Calculated properties

crystal, space group, system, method, remark, result
Cs₂NaAlBr₆, Fm3̄m, -, r²SCAN+D3(BJ), -, formation energy -1.91 eV/atom
La3Ag3Au2, P-62m, -, r²SCAN, -, elastic constant (C11) 92.0 GPa; elastic constant (C12) 49.1 GPa; elastic constant (C13) 58.0 GPa; elastic constant (C33) 93.5 GPa; elastic constant (C44) 24.1 GPa
amorphous Al54K25Si16Sr5 oxide, -, -, r²SCAN+rVV10, a learned potential made the glass, Cahill-Pohl minimum thermal conductivity at 300 K 0.93 W/(m K); Cahill-Pohl minimum thermal conductivity at high temperature 1.0 W/(m K); longitudinal speed of sound 5.34 km/s; transverse speed of sound 3.06 km/s
InAl₃P₄(100) surface, P4̄3m, "In (out of InAl) termination above 2 P and, on the other side, Al (out of InAl) termination above 2 P", r²SCAN, -, mean surface energy 1.29 J/m²; empty surface states below conduction bottom 0.64 eV; mean tensile surface stress averaged over directions -0.2 N/m
LaSc2MgPt2, P-3m1, -, r²SCAN, -, reflectance (450 nm) 43 %; reflectance (550 nm) 56 %; reflectance (633 nm) 54 %; reflectance (650 nm) 55 %
CdZn₂O₃, Cc, -, r²SCAN, -, Frohlich coupling (hole) 1.5; Frohlich coupling (electron) 0.45
alpha-quartz silica, P3₂21, sulfur–potassium defect pair (S_O–Kᵢ), r²SCAN, S_O–K_i(+1) is lower with its parts further apart; the host may rearrange around S_O–K_i(0), metastable transition level above valence band (+1/0) 6.15 eV
GaGe2SbTe6, R3, "temperature: 600, bands: hse06, carriers: holes, doping: 19", r²SCAN's bands fitted to HSE06's (with spin-orbit coupling), -, "band gap of the bands used, in HSE06 with spin-orbit coupling 0.67 eV"
Rb3K3Te2SSe3, R3, -, HSE, -, density 3.120 g/cm³; mean distance to the nearest neighbour 2.922 Å; lattice constant a 9.366 Å; lattice constant c 18.87 Å; mean distance from Te to its nearest neighbour 2.593 Å; mean distance from S to its nearest neighbour 2.285 Å
PbFCl-type lanthanum fluorosulfide, -, at T = 600 K, r²SCAN, -, median free path (heat carriers) 9.2 nm; median speed (heat carriers) 2.6 km/s; median lifetime (heat carriers) 3.1 ps
NiCu₃, Pm3̄m, -, r²SCAN, -, "spin polarisation of the current, negative for the minority spin 0.00 %; lowest plasma frequency of any direction 6.24 eV; highest plasma frequency of any direction 6.24 eV; resistivity times mean free path 7.9 10⁻¹⁶ Ω m²; resistivity times mean free path, along the best axis 7.9 10⁻¹⁶ Ω m²; resistivity times mean free path, along the worst axis 7.9 10⁻¹⁶ Ω m²"
Ni₅SiB, P4/mmm, -, r²SCAN, -, colour CIELAB (L*) 82; colour CIELAB (a*) -2; colour CIELAB (b*) 3; colour CIELAB (C*) 3